RhIrTa (space group P63/mmc) by DFT (r2SCAN) => conventional cell volume 91.08 Å³, number of formula units Z 2
PbSb2O6-type strontium metaantimonate by r2SCAN+rVV10 => conventional cell volume 129.2 Å³, number of atoms in the cell 9, volume per atom 14.35 Å³
BaZn (space group Pnma) by DFT (r2SCAN) => conventional cell volume (8 atoms) 278.6 Å³
ZrCaP2O8 (space group P-3m1) by DFT (LDA) => conventional cell volume (Z = 1) 151.6 Å³, volume per atom 12.64 Å³
Sc3Cu2CsTe6 (space group C2/m) by r2SCAN+rVV10 => conventional cell volume (Z = 2) 695.8 Å³, volume per atom 28.99 Å³
YNbN2 (space group Pnma) by DFT (r2SCAN) => conventional cell volume 201.4 Å³, number of formula units Z 4
Ga3V2Ti (space group Cmmm) by r2SCAN+D3(BJ) => conventional cell volume 167.9 Å³, number of formula units Z 2, volume per atom 13.99 Å³
Al2RbGe2 (space group P-3m1) by DFT (r2SCAN) => conventional cell volume (5 atoms) 130.1 Å³
Ni2CoSi3P6 (space group C2) by MACE-MPA-0 (machine-learned potential) => conventional cell volume (Z = 2) 398.3 Å³
Mn3LiO6 (space group Immm) by DFT (r2SCAN) => conventional cell volume (40 atoms) 365.2 Å³, volume per atom 9.130 Å³
BaLiP (space group Cmcm) by DFT (PBEsol) => conventional cell volume 296.1 Å³, number of atoms in the cell 12
PuNiTlF6 (space group P-31c) by r2SCAN+U => conventional cell volume (18 atoms) 335.9 Å³, volume per atom 18.66 Å³
MgLa3N (space group Pm-3m) by DFT (PBEsol) => conventional cell volume (5 atoms) 132.7 Å³, volume per atom 26.54 Å³
Al5P2As3 (space group Cm) by PET-OMAD-S (machine-learned potential) => conventional cell volume 437.2 Å³, number of formula units Z 2, volume per atom 21.86 Å³
Tc2VTa (space group Fm-3m) by DFT (r2SCAN) => conventional cell volume (Z = 4) 237.1 Å³, volume per atom 14.82 Å³
KClF6 (space group R-3m) by DFT (r2SCAN) => conventional cell volume (hexagonal axes, Z = 3) 344.4 Å³, volume per atom 14.35 Å³
Zr3HfO8 (space group C2/c) by MACE-MPA-0 (machine-learned potential) => conventional cell volume 559.4 Å³, number of formula units Z 4, volume per atom 11.65 Å³
Al3Zr3Si2C4 (space group P-3m1) by DFT (r2SCAN) => conventional cell volume (Z = 1) 164.1 Å³
Al5In2As4P3 (space group R3m) by DFT (LDA) => conventional cell volume (hexagonal axes) 952.7 Å³, number of formula units Z 3
ZrFePt2 (space group P4/mmm) by DFT (r2SCAN) => conventional cell volume (4 atoms) 62.68 Å³
Mg2Ge2PSb2As (space group C2) by PBEsol+D3 => conventional cell volume 428.1 Å³, number of formula units Z 2
Al2CoPt6 (space group Fmmm) by PET-OMat-S (machine-learned potential) => conventional cell volume (36 atoms) 525.9 Å³, volume per atom 14.61 Å³
GaSc2N3 (space group I4/mmm) by PET-MAD-S 1.6 (machine-learned potential) => conventional cell volume 129.3 Å³, number of formula units Z 2
Ni2LaSi2 (space group I4/mmm) by DFT (r2SCAN) => conventional cell volume (10 atoms) 162.6 Å³, volume per atom 16.26 Å³